Calculated properties

Compound; Symmetry; Functional; Remark; First plasmon energy Ep (best-conducting or mean polarisation) [eV]
trigonal Ni3AlO6; No. 164; r2SCAN, for the best-conducting or the mean polarisation; above a zero of ε1 at 0.16 eV that is too damped to count; 21.74